LAK run on GaAl4N2As3 (space group I-4m2) finished: unit cell volume = 345.9 Å³, number of atoms in the cell = 20
BLYP run on MgPbZnSe3 (space group P3m1) finished: unit cell volume = 189.0 Å³, number of formula units Z = 1, volume per atom = 31.50 Å³
r²SCAN run on Hf3VGa2N2 (space group P3m1) finished: unit cell volume (Z = 1) = 117.0 Å³
r²SCAN run on pseudobrookite Sc2TiO5 finished: unit cell volume (Z = 4) = 399.0 Å³, volume per atom = 12.47 Å³
GGA-PBE run on V4Ir7Ge6 (space group Im-3m) finished: unit cell volume (Z = 2) = 521.2 Å³
PBEsol+D3 run on In2SeS (space group P63mc) finished: unit cell volume = 215.5 Å³, number of formula units Z = 2
MACE-MPA-0 (machine-learned potential) run on Ba4SrAu2S2O6 (space group C2/m) finished: unit cell volume (Z = 2) = 643.9 Å³
r2SCAN+D4 run on Si2H5Cl2 (space group P1) finished: unit cell volume (18 atoms) = 305.1 Å³
PET-OMat-S+D3(BJ) (machine-learned potential) run on AsTeCl (space group C2/m) finished: unit cell volume = 322.2 Å³, number of formula units Z = 4
r²SCAN run on Sr4ZnIn (space group P4/mmm) finished: unit cell volume (Z = 1) = 235.5 Å³, volume per atom = 39.24 Å³
BEEF-vdW run on TaMnNiRh5 (space group Pmmm) finished: unit cell volume (Z = 1) = 113.7 Å³, volume per atom = 14.21 Å³
r²SCAN run on MnRhPtAl (space group F-43m) finished: unit cell volume = 225.5 Å³, number of formula units Z = 4, volume per atom = 14.09 Å³